Calculated properties

With r2SCAN+rVV10, we obtain for PNF2 (Cmc21) a K/μ of 2.18, a longitudinal elastic wave velocity (v_l) of 3.33 km s⁻¹, a shear wave velocity of 1.78 km s⁻¹, a mean sound speed of 1.98 km s⁻¹, a Debye temp. of 250 K and a minimum lattice contribution to the thermal conductivity of 0.69 W/(m·K).

Calculations on Ca2NiPtSn4 (Amm2) with r²SCAN (remark: metallic, and in good metals electrons carry most of the heat) yield a K/μ of 2.29, a longitudinal elastic wave velocity (v_l) of 3.79 km s⁻¹, a shear wave velocity of 1.99 km s⁻¹, a mean sound speed of 2.23 km s⁻¹, a Debye temp. of 235 K and a minimum lattice contribution to the thermal conductivity of 0.54 W/(m·K).

Calculations on Hf2Pt3Zn (P4mm) with r²SCAN (remark: metallic, and in good metals electrons carry most of the heat) yield a K/μ of 2.70, a longitudinal elastic wave velocity (v_l) of 4.10 km s⁻¹, a shear wave velocity of 2.04 km s⁻¹, a mean sound speed of 2.29 km s⁻¹, a Debye temp. of 265 K and a minimum lattice contribution to the thermal conductivity of 0.69 W/(m·K).

Calculations on CrSnS3 (R-3) with r2SCAN+rVV10 yield a K/μ of 1.62, a longitudinal elastic wave velocity (v_l) of 3.60 km s⁻¹, a shear wave velocity of 2.09 km s⁻¹, a mean sound speed of 2.32 km s⁻¹, a Debye temp. of 251 K and a minimum lattice contribution to the thermal conductivity of 0.57 W/(m·K).

With r²SCAN, we obtain for FeAl (R-3m) (remark: metallic, and in good metals electrons carry most of the heat) a K/μ of 1.99, a longitudinal elastic wave velocity (v_l) of 6.55 km s⁻¹, a shear wave velocity of 3.59 km s⁻¹, a mean sound speed of 4.00 km s⁻¹, a Debye temp. of 505 K and a minimum lattice contribution to the thermal conductivity of 1.4 W/(m·K).

With r²SCAN, we obtain for Fe2Pt3Ag (P4/mmm) (remark: metallic, and in good metals electrons carry most of the heat) a K/μ of 3.12, a longitudinal elastic wave velocity (v_l) of 4.24 km s⁻¹, a shear wave velocity of 2.01 km s⁻¹, a mean sound speed of 2.26 km s⁻¹, a Debye temp. of 275 K and a minimum lattice contribution to the thermal conductivity of 0.77 W/(m·K).

With r²SCAN, we obtain for KNaPrNbO5 (P4/nmm) a K/μ of 2.07, a longitudinal elastic wave velocity (v_l) of 5.43 km s⁻¹, a shear wave velocity of 2.94 km s⁻¹, a mean sound speed of 3.28 km s⁻¹, a Debye temp. of 394 K and a minimum lattice contribution to the thermal conductivity of 1.0 W/(m·K).

Calculations on BaRh2Al3 (Cmcm) with r²SCAN (remark: metallic, and in good metals electrons carry most of the heat) yield a K/μ of 2.13, a longitudinal elastic wave velocity (v_l) of 5.20 km s⁻¹, a shear wave velocity of 2.79 km s⁻¹, a mean sound speed of 3.12 km s⁻¹, a Debye temp. of 344 K and a minimum lattice contribution to the thermal conductivity of 0.82 W/(m·K).

With r²SCAN, we obtain for La3CuAu2 (Cmmm) (remark: metallic, and in good metals electrons carry most of the heat) a K/μ of 3.16, a longitudinal elastic wave velocity (v_l) of 3.16 km s⁻¹, a shear wave velocity of 1.49 km s⁻¹, a mean sound speed of 1.68 km s⁻¹, a Debye temp. of 168 K and a minimum lattice contribution to the thermal conductivity of 0.39 W/(m·K).

Calculations on TiTaGeC (P-6m2) with r²SCAN (remark: metallic, and in good metals electrons carry most of the heat) yield a K/μ of 2.55, a longitudinal elastic wave velocity (v_l) of 5.53 km s⁻¹, a shear wave velocity of 2.81 km s⁻¹, a mean sound speed of 3.15 km s⁻¹, a Debye temp. of 392 K and a minimum lattice contribution to the thermal conductivity of 1.1 W/(m·K).

Calculations on CaTaVIr2 (I-4m2) with r²SCAN (remark: metallic, and in good metals electrons carry most of the heat) yield a K/μ of 3.00, a longitudinal elastic wave velocity (v_l) of 4.54 km s⁻¹, a shear wave velocity of 2.18 km s⁻¹, a mean sound speed of 2.45 km s⁻¹, a Debye temp. of 272 K and a minimum lattice contribution to the thermal conductivity of 0.69 W/(m·K).

Calculations on Y5ScZn4 (Pmmm) with r²SCAN (remark: metallic, and in good metals electrons carry most of the heat) yield a K/μ of 1.63, a longitudinal elastic wave velocity (v_l) of 4.57 km s⁻¹, a shear wave velocity of 2.66 km s⁻¹, a mean sound speed of 2.95 km s⁻¹, a Debye temp. of 304 K and a minimum lattice contribution to the thermal conductivity of 0.66 W/(m·K).

Calculations on Sc5ZrRu6 (Immm) with r²SCAN (remark: metallic, and in good metals electrons carry most of the heat) yield a K/μ of 2.43, a longitudinal elastic wave velocity (v_l) of 5.62 km s⁻¹, a shear wave velocity of 2.90 km s⁻¹, a mean sound speed of 3.25 km s⁻¹, a Debye temp. of 380 K and a minimum lattice contribution to the thermal conductivity of 0.98 W/(m·K).

With r²SCAN, we obtain for Pd5Au2Bi (I4/mmm) (remark: metallic, and in good metals electrons carry most of the heat) a K/μ of 4.46, a longitudinal elastic wave velocity (v_l) of 3.77 km s⁻¹, a shear wave velocity of 1.57 km s⁻¹, a mean sound speed of 1.77 km s⁻¹, a Debye temp. of 207 K and a minimum lattice contribution to the thermal conductivity of 0.59 W/(m·K).

With r2SCAN+rVV10, we obtain for Ba2Sr5Bi3P2 (I4/mmm) (remark: metallic, and in good metals electrons carry most of the heat) a K/μ of 1.70, a longitudinal elastic wave velocity (v_l) of 3.34 km s⁻¹, a shear wave velocity of 1.91 km s⁻¹, a mean sound speed of 2.13 km s⁻¹, a Debye temp. of 186 K and a minimum lattice contribution to the thermal conductivity of 0.34 W/(m·K).

With r²SCAN, we obtain for Sc6CO3N2 (C2/m) (remark: metallic, and in good metals electrons carry most of the heat) a K/μ of 1.35, a longitudinal elastic wave velocity (v_l) of 9.36 km s⁻¹, a shear wave velocity of 5.71 km s⁻¹, a mean sound speed of 6.31 km s⁻¹, a Debye temp. of 834 K and a minimum lattice contribution to the thermal conductivity of 2.3 W/(m·K).

Calculations on NbCo5Al4 (P4/mmm) with r²SCAN (remark: metallic, and in good metals electrons carry most of the heat) yield a K/μ of 1.39, a longitudinal elastic wave velocity (v_l) of 6.89 km s⁻¹, a shear wave velocity of 4.18 km s⁻¹, a mean sound speed of 4.62 km s⁻¹, a Debye temp. of 600 K and a minimum lattice contribution to the thermal conductivity of 1.6 W/(m·K).

With r²SCAN, we obtain for Sc6P5 (C2/m) (remark: metallic, and in good metals electrons carry most of the heat) a K/μ of 1.42, a longitudinal elastic wave velocity (v_l) of 7.24 km s⁻¹, a shear wave velocity of 4.36 km s⁻¹, a mean sound speed of 4.82 km s⁻¹, a Debye temp. of 528 K and a minimum lattice contribution to the thermal conductivity of 1.2 W/(m·K).

Calculations on Ti3Pd2 (P4/mmm) with r²SCAN (remark: metallic, and in good metals electrons carry most of the heat) yield a K/μ of 2.72, a longitudinal elastic wave velocity (v_l) of 5.49 km s⁻¹, a shear wave velocity of 2.73 km s⁻¹, a mean sound speed of 3.06 km s⁻¹, a Debye temp. of 363 K and a minimum lattice contribution to the thermal conductivity of 0.97 W/(m·K).

With r²SCAN, we obtain for TaVMn2 (P4/mmm) (remark: metallic, and in good metals electrons carry most of the heat) a K/μ of 2.02, a longitudinal elastic wave velocity (v_l) of 6.18 km s⁻¹, a shear wave velocity of 3.37 km s⁻¹, a mean sound speed of 3.76 km s⁻¹, a Debye temp. of 477 K and a minimum lattice contribution to the thermal conductivity of 1.3 W/(m·K).

With r²SCAN, we obtain for KMnO4 (Pnma) a K/μ of 2.98, a longitudinal elastic wave velocity (v_l) of 3.28 km s⁻¹, a shear wave velocity of 1.58 km s⁻¹, a mean sound speed of 1.78 km s⁻¹, a Debye temp. of 212 K and a minimum lattice contribution to the thermal conductivity of 0.57 W/(m·K).

With r²SCAN, we obtain for CaTaO2N (Pmc21) a K/μ of 1.60, a longitudinal elastic wave velocity (v_l) of 6.55 km s⁻¹, a shear wave velocity of 3.83 km s⁻¹, a mean sound speed of 4.25 km s⁻¹, a Debye temp. of 548 K and a minimum lattice contribution to the thermal conductivity of 1.5 W/(m·K).

Calculations on CsU(PO4)2 (C2/m) with r2SCAN+U yield a K/μ of 1.53, a longitudinal elastic wave velocity (v_l) of 3.23 km s⁻¹, a shear wave velocity of 1.91 km s⁻¹, a mean sound speed of 2.11 km s⁻¹, a Debye temp. of 238 K and a minimum lattice contribution to the thermal conductivity of 0.56 W/(m·K).

Calculations on Rb2CeMnO4 (P2/m) with r2SCAN+U yield a K/μ of 2.26, a longitudinal elastic wave velocity (v_l) of 4.91 km s⁻¹, a shear wave velocity of 2.59 km s⁻¹, a mean sound speed of 2.90 km s⁻¹, a Debye temp. of 338 K and a minimum lattice contribution to the thermal conductivity of 0.86 W/(m·K).

Calculations on Ag3SnSe2S2 (C2) with r2SCAN+rVV10 (remark: metallic, and in good metals electrons carry most of the heat) yield a K/μ of 6.05, a longitudinal elastic wave velocity (v_l) of 3.59 km s⁻¹, a shear wave velocity of 1.32 km s⁻¹, a mean sound speed of 1.50 km s⁻¹, a Debye temp. of 153 K and a minimum lattice contribution to the thermal conductivity of 0.41 W/(m·K).

With r²SCAN, we obtain for Ti4NiRh (P4/mmm) (remark: metallic, and in good metals electrons carry most of the heat) a K/μ of 2.17, a longitudinal elastic wave velocity (v_l) of 6.31 km s⁻¹, a shear wave velocity of 3.37 km s⁻¹, a mean sound speed of 3.77 km s⁻¹, a Debye temp. of 456 K and a minimum lattice contribution to the thermal conductivity of 1.2 W/(m·K).

With r2SCAN+U, we obtain for magnesiochromite (MgCr2O4) a K/μ of 2.44, a longitudinal elastic wave velocity (v_l) of 8.11 km s⁻¹, a shear wave velocity of 4.18 km s⁻¹, a mean sound speed of 4.68 km s⁻¹, a Debye temp. of 639 K and a minimum lattice contribution to the thermal conductivity of 1.9 W/(m·K).

Calculations on YMgRh4Al2 (P4/mmm) with r²SCAN (remark: metallic, and in good metals electrons carry most of the heat) yield a K/μ of 2.16, a longitudinal elastic wave velocity (v_l) of 5.72 km s⁻¹, a shear wave velocity of 3.06 km s⁻¹, a mean sound speed of 3.42 km s⁻¹, a Debye temp. of 411 K and a minimum lattice contribution to the thermal conductivity of 1.1 W/(m·K).

Calculations on Sc6CuSb2 (P-62m) with r²SCAN (remark: metallic, and in good metals electrons carry most of the heat) yield a K/μ of 1.72, a longitudinal elastic wave velocity (v_l) of 5.30 km s⁻¹, a shear wave velocity of 3.03 km s⁻¹, a mean sound speed of 3.37 km s⁻¹, a Debye temp. of 356 K and a minimum lattice contribution to the thermal conductivity of 0.80 W/(m·K).

With r2SCAN+rVV10, we obtain for MgMnGa4Se8 (C2) a K/μ of 1.89, a longitudinal elastic wave velocity (v_l) of 3.85 km s⁻¹, a shear wave velocity of 2.15 km s⁻¹, a mean sound speed of 2.39 km s⁻¹, a Debye temp. of 244 K and a minimum lattice contribution to the thermal conductivity of 0.53 W/(m·K).

With r2SCAN+rVV10, we obtain for SrYCuTe3 (P21/m) a K/μ of 1.90, a longitudinal elastic wave velocity (v_l) of 3.53 km s⁻¹, a shear wave velocity of 1.96 km s⁻¹, a mean sound speed of 2.19 km s⁻¹, a Debye temp. of 208 K and a minimum lattice contribution to the thermal conductivity of 0.42 W/(m·K).

Calculations on Ta5Nb4Pt (P4/mmm) with r²SCAN (remark: metallic, and in good metals electrons carry most of the heat) yield a K/μ of 3.95, a longitudinal elastic wave velocity (v_l) of 4.43 km s⁻¹, a shear wave velocity of 1.93 km s⁻¹, a mean sound speed of 2.18 km s⁻¹, a Debye temp. of 249 K and a minimum lattice contribution to the thermal conductivity of 0.68 W/(m·K).